Calculated properties

Formula, Space group, Functional, Remark, Result
Pd₃Ag₂Cu₇, P4̄m2, PBEsol, -, volume of the unit cell (Z = 1) 157.0 Å³; volume per atom 13.09 Å³
full-Heusler HfMnRh₂, -, r2SCAN, -, volume of the unit cell (Z = 4) 250.1 Å³; volume per atom 15.63 Å³
Gd₂Cu₂S₅, P4₂/m, HSEsol, -, volume of the unit cell 360.2 Å³; number of formula units Z 2
Ga4Se3S, Cm, rev-vdW-DF2, -, volume of the unit cell (16 atoms) 385.6 Å³; volume per atom 24.10 Å³
ZrZnAl₂, P4₂/mmc, r2SCAN, -, volume of the unit cell 133.6 Å³; number of formula units Z 2
tetragonal LaVO₄, -, HSE06, -, volume of the unit cell (Z = 4) 362.9 Å³; volume per atom 15.12 Å³
Pd₃PtAg₂S₆, P3̄m1, r2SCAN+SOC, -, volume of the unit cell (Z = 1) 222.9 Å³
PbSn₂Mg₂Te₅, I4mm, MACE-MPA-0 (machine-learned potential), -, volume of the unit cell 625.0 Å³; number of formula units Z 2
NiMoO₄, Cmcm, r2SCAN+U, -, volume of the unit cell 304.3 Å³; number of formula units Z 4
antiperovskite La₃InO, Pm3̄m, sX-LDA, -, volume of the unit cell 127.3 Å³; number of formula units Z 1; volume per atom 25.47 Å³
L12 PtFe₃, Pm3̄m, SevenNet-l3i5 (machine-learned potential), -, volume of the unit cell 52.29 Å³; number of formula units Z 1
MgNi₂Si₂, I4/mmm, r2SCAN, -, volume of the unit cell 138.4 Å³; number of atoms in the cell 10; volume per atom 13.84 Å³
Ag₃NbTe₂Se₂, Cmm2, r2SCAN+rVV10, -, volume of the unit cell (16 atoms) 482.9 Å³; volume per atom 30.18 Å³
dry ice (CO₂), -, r2SCAN+rVV10, -, volume of the unit cell (Z = 4) 161.2 Å³
Cd₁₂Se₉Te₂S, Cm, PBE, -, volume of the unit cell (Z = 2) 1464 Å³; volume per atom 30.49 Å³
NaH₄BO₄, I4₁/a, r2SCAN+rVV10, -, volume of the unit cell (Z = 4) 309.2 Å³
SrLaPrCo₂ThO₈, P4bm, HSE06, -, volume of the unit cell (28 atoms) 396.2 Å³
Sn₃GeO₈, Immm, HSE06, -, volume of the unit cell 271.7 Å³; number of atoms in the cell 24
VNiAs, Pnma, SevenNet-0 (machine-learned potential), -, volume of the unit cell 157.4 Å³; number of atoms in the cell 12; volume per atom 13.11 Å³
Cs₅P₅Se₁₂, P4̄, r2SCAN0, -, volume of the unit cell 1527 Å³; number of formula units Z 2; volume per atom 34.70 Å³
Li2CuN, Pna21, r2SCAN, -, volume of the unit cell 162.1 Å³; number of atoms in the cell 16; volume per atom 10.13 Å³
La₂TcH₆, Fm3̄m, r2SCAN, -, volume of the unit cell 427.3 Å³; number of atoms in the cell 36
TaRu2In, Fm-3m, LDA, -, volume of the unit cell 245.9 Å³; number of formula units Z 4
CrB-type VB, Cmcm, r2SCAN, -, volume of the unit cell (8 atoms) 71.76 Å³
hexagonal CsVCl₃, P6₃/mmc, PBEsol, not the ground state, volume of the unit cell 257.7 Å³; number of atoms in the cell 10; volume per atom 25.77 Å³
Mg6ZnO7, R-3m, MACE-MPA-0 (machine-learned potential), -, "volume of the unit cell (hexagonal axes, Z = 3) 408.2 Å³"
NdGaO3, R-3c, r2SCAN, -, "volume of the unit cell (hexagonal axes, Z = 6) 344.1 Å³"
ZnMnS2, P3m1, r2SCAN, -, volume of the unit cell 408.2 Å³; number of atoms in the cell 20
Al₂SbAs, P4/mmm, PET-OMat-S (machine-learned potential), -, volume of the unit cell 85.46 Å³; number of formula units Z 1; volume per atom 21.36 Å³
Au3PS3, R3c, PBEsol, -, volume of the unit cell (hexagonal axes) 854.4 Å³; number of atoms in the cell 42
Cu₂ScAlO₄, C2/m, PBEsol, -, volume of the unit cell (Z = 2) 180.0 Å³; volume per atom 11.25 Å³
alpha-WCl₆, -, PBE+U, -, "volume of the unit cell (hexagonal axes, Z = 3) 757.0 Å³"